DFT results

formula & symmetry & case & functional & remark & surface energy γ [J/m²] \\
\hline
La2RuIr3 (10-10) surface & P63/mmc & 14.1 Å slab & BLYP & doubtful: it includes the strain energy of another functional's geometry & 1.25 \\